HSE06 run on open-framework Si (Si24) (Cmcm), +1.6% uniaxial strain along [010] finished: longest Si–X distance (X = first-shell neighbor) = 2.392 Å, mean lateral strain ε_lat = -0.321 %